Computed values

| compound | space group | case | experiment | functional | remark | result |
|---|---|---|---|---|---|---|
| ordered In0.5Ga0.5N | No. 122 | - | - | r2SCAN shifted to the HSE06 gap | - | calculated optical absorption onset relative to E_g 0.04 eV; absorption threshold for vertical transitions at α = 10 μm⁻¹ 2.63 eV; direct absorption coefficient at 589 nm 7.0 per μm; ideal solar cell efficiency for a 0.5 μm thick absorber with direct absorption only 30.5 % |
| Rb2BaNb2O7 | C2/m | - | - | r2SCAN shifted to the HSE06 gap | - | principal refractive index at 589 nm (axis close to the bc-plane normal) 2.07; index of refraction for b-polarized light (589 nm) 2.09; n(589 nm) at 6° from c 2.14 |
| NaAc2WO6 | R-3 | - | - | r2SCAN+U | - | energy above hull (E_hull) 0.0 meV atom⁻¹; mass density 8.95 g cm⁻³ |
| intermetallic SmPdGa | No. 62 | - | - | DFT (r2SCAN) | - | 44 component of the elastic stiffness tensor in Voigt notation 38.4 GPa; 55 component of the elastic stiffness tensor in Voigt notation 10.5 GPa; 66 component of the elastic stiffness tensor in Voigt notation 17.8 GPa |
| P-31c Ti6O(10-10) on P63mc GaN(10-10) | - | - | - | r2SCAN+rVV10 | this method failed a lab check: work of separation | W_sep 3.49 J m⁻² |
| intermetallic Rh5ZnAl4 | No. 123 | - | - | DFT (r2SCAN) | - | average partial charge on rhodium by Bader partitioning -1.77 e; average partial charge on zinc by Bader partitioning 0.45 e; average partial charge on aluminum by Bader partitioning 2.10 e |
| ordered MgTe0.75S0.25 | No. 31 | vanadium substituting for magnesium, 2a (0, 0.83, 0.45) | - | r2SCAN+rVV10 with HSE06 band edges | - | (1+/0) level relative to the valence band maximum 1.40 eV; (1+/0) level's depth below the conduction band minimum 1.94 eV; (0/1−) level relative to the valence band maximum 3.20 eV; (0/1−) level's depth below the conduction band minimum 0.14 eV |
| Na3PtGa3O8 | R-3m | - | - | DFT (r2SCAN) | - | energy above hull (E_hull) 0.0 meV atom⁻¹; E_coh 4.48 eV/atom; mass density 5.99 g cm⁻³; formation enthalpy with spin-orbit coupling -1.806 eV/atom |
| trigonal CaMg2As2(10-11) with a cubic ScNiSb(110) overlayer | - | - | - | r2SCAN+rVV10 with HSE06 band edges | - | valence band offset E_v(ScNiSb) − E_v(CaMg2As2) 1.22 eV; conduction band offset E_c(ScNiSb) − E_c(CaMg2As2) -0.266 eV |
| Mg0.367Zn0.633SiAs2 | No. 122 | random-alloy phase | - | hybrid DFT (HSE06) | - | calculated E_g (with SOC) 1.75 eV; calculated bowing parameter b of the energy gap -0.08 eV |
| L12 FePd3 | - | +4.5% (110) biaxial strain | unstrained FePd3 (Pm-3m): band gap = 0 eV (a metal, no gap) | hybrid DFT (HSE06) | - | calculated band gap E_g 0.00 eV |
| YPdAgSi2 (yttrium palladium silver silicide) | No. 119 | - | - | DFT (r2SCAN) | metallic, and in good metals electrons carry most of the heat | ratio of bulk modulus to shear modulus 2.09; v_l 5.51 km s⁻¹; transverse speed of sound 2.98 km s⁻¹; average speed of sound 3.32 km s⁻¹; Debye temperature θ_D 380 K; theoretical minimum κ_L 0.94 W/(m·K) |